Simulation summary

Calculations on rhombohedral Nb<sub>7</sub>Zr (space group R-3m) with r²SCAN yield a unit cell volume (hexagonal axes) of 445.7 Å³ and a number of atoms in the cell of 24. Calculations on Nd3RuO7 (space group Amm2) with r²SCAN yield a volume of the unit cell (Z = 4) of 616.0 Å³. Calculations on CsCl-type CdY with r²SCAN yield a unit cell volume (Z = 1) of 52.20 Å³ and a volume per atom of 26.10 Å³. Calculations on trigonal Zn<sub>4</sub>Hg<sub>4</sub>S<sub>7</sub>Se (space group P3m1) with r²SCAN yield a volume of the conventional unit cell of 367.8 Å³, a number of formula units Z of 1 and a volume per atom of 22.99 Å³. With r2SCAN+U, we obtain for CoNbF6 (space group I4/mmm) a unit-cell volume (Z = 4) of 431.4 Å³ and a volume per atom of 13.48 Å³. Calculations on monoclinic Ir<sub>2</sub>VTe<sub>6</sub> (space group C2/m) with r²SCAN yield a volume of the conventional unit cell of 450.9 Å³ and a number of atoms in the cell of 18. Calculations on arsenopyrite-type FeAsTe with r²SCAN yield a unit-cell volume (12 atoms) of 216.0 Å³. With r²SCAN, we obtain for double perovskite Sr2AlTaO6 (space group Fm-3m) a unit cell volume (Z = 4) of 472.0 Å³ and a volume per atom of 11.80 Å³.